DFT results

Si$_{4}$Ge$_{3}$C in P-43m | LDA | unit cell volume 139.2 Å³ | number of formula units Z 1
Pd7TlB in F-43m | r2SCAN | volume of the unit cell 538.2 Å³ | number of formula units Z 4 | volume per atom 14.95 Å³
AuPF6 in F-43m | r2SCAN | volume of the conventional unit cell 459.5 Å³ | number of atoms in the cell 32 | volume per atom 14.36 Å³
BaCu$_{2}$Sb$_{2}$ in P4/nmm | r2SCAN | unit-cell volume (10 atoms) 236.2 Å³
NaBiSe$_{2}$ in R-3m | r2SCAN+rVV10 | conventional cell volume (hexagonal axes, 12 atoms) 316.7 Å³
Ce$_{4}$MnBr$_{5}$ in C2/m | r2SCAN+rVV10 | unit cell volume 652.0 Å³ | number of formula units Z 2
ZrNbTa$_{2}$SiGe in Imm2 | MACE-MPA-0 (machine-learned potential) | cell volume (24 atoms) 426.8 Å³
BiSc$_{16}$Ge$_{15}$O$_{56}$ in R-3m | r2SCAN | cell volume V (hexagonal axes, 264 atoms) 2711 Å³ | volume per atom 10.27 Å³